formula	symmetry	functional	C$_{v}$(50 K) [J/(mol K)]	C$_{v}$(100 K) [J/(mol K)]	C$_{v}$(200 K) [J/(mol K)]	C$_{v}$(298 K) [J/(mol K)]	C$_{v}$(600 K) [J/(mol K)]	C$_{v}$(1000 K) [J/(mol K)]
Sm2SnS5	Pbam	DFT (r2SCAN)	48.8	112.0	167.2	184.0	195.2	198.4
Ba6Te5S	C2/m	r2SCAN+rVV10	181	259	288	294	298	299